Calculated properties

We ran DFT (r2SCAN) on Ir2Sr3Ge4 (C2/m, no. 12) and found that its interband ε2 (0.5 eV) is 47, its interband ε2 (0.75 eV) is 27, its interband ε2 (1 eV) is 14, its interband ε2 (1.25 eV) is 9.9, its interband ε2 (1.5 eV) is 8.3 and its interband ε2 (2 eV) is 10.

When tetragonal Ca4Sb2O(001) on an orthorhombic SrGd2O4(001) substrate is calculated with r2SCAN+rVV10, the work of separation is 0.986 J/m², the shortest distance across is 2.30 Å and the interface dipole is 0.666 eV.

We ran DFT (r2SCAN) on OsNi3La2Si4 (P-4m2, no. 115) and found that its states at the Fermi level is 0.37 per eV per atom.

We ran DFT (r2SCAN) on Ir4CaP3 (P4/mmm, no. 123) and found that its unscreened plasma energy of free electrons is 3.87 eV, its least unscreened plasma energy over polarisations is 3.42 eV, its lowest plasmon is 21.54 eV, its sunlight absorbed by an opaque piece is 49 %, its daylight through a 10 nm film is 22 % and its width of hyperbolic range is 0.00 eV.